Computed values

According to DFT-r2SCAN, Zr3MoMn8 (space group P1) has an E_hull of 73 meV per atom, an E_coh of 4.10 eV per atom, a total density of states (TDOS) at EF of 0.87 per eV per atom, an unenhanced Sommerfeld coefficient γ of 24.6 mJ/(mol K²) and a ρ of 7.04 g/cc.
At the r²SCAN+rVV10 level, Y6AlTe2 (space group P-62m) shows an E_hull of 37 meV per atom, an E_coh of 4.68 eV per atom, a total density of states (TDOS) at EF of 0.73 per eV per atom, an unenhanced Sommerfeld coefficient γ of 15.48 mJ/(mol K²), a ρ of 5.42 g/cc and a formation enthalpy with spin-orbit coupling of -0.804 eV per atom.